We ran r2SCAN meta-GGA on Y(CO3)F (P-62m) and found that its max. electronic part of the linear EO coefficient r is 0.27 pm/V.
When sodalite-type Sr₄Al₆O₁₂(SO₄) (I-43m, #217) is calculated with r2SCAN meta-GGA, the max. electronic part of the linear EO coefficient r is 0.17 pm/V and the RI is 1.565.
We ran r2SCAN meta-GGA on BeP₂O₆ (C222₁, #20) and found that its max. electronic part of the linear EO coefficient r is 0.23 pm/V.
When In3Ta3O6(BO3)2 (P-62m) is calculated with r2SCAN meta-GGA, the max. electronic part of the linear EO coefficient r is 0.15 pm/V.